First-principles data

| Compound | Symmetry | Method | Result |
|---|---|---|---|
| copper zinc silicon selenide | I-4 | r²SCAN | Fröhlich coupling constant α for electrons 0.189; stabilisation energy of the electron polaron 6.0 meV; e⁻ polaron eff. mass 0.14 m0; dimensionless Fröhlich hole–phonon coupling constant 0.464; polaronic binding energy of a hole 15 meV; average LO phonon energy 32 meV |
| α-NaFeO2-type HfN2Sr | - | r²SCAN | Fröhlich coupling constant α for electrons 0.888; stabilisation energy of the electron polaron 58 meV; e⁻ polaron eff. mass 0.34 m0; dimensionless Fröhlich hole–phonon coupling constant 1.13; polaronic binding energy of a hole 74 meV; hole-polaron mass m_pol 0.65 m0 |
| Br6CdRb4 | R-3c | r2SCAN+rVV10 and r2SCAN | Fröhlich coupling constant α for electrons 3.39; stabilisation energy of the electron polaron 60 meV; e⁻ polaron eff. mass 0.91 m0; average LO phonon energy 17 meV |
| CAS2 | P21 | r²SCAN | Fröhlich coupling constant α for electrons 2.53; stabilisation energy of the electron polaron 176 meV; e⁻ polaron eff. mass 0.85 m0; dimensionless Fröhlich hole–phonon coupling constant 8.21; average LO phonon energy 67 meV |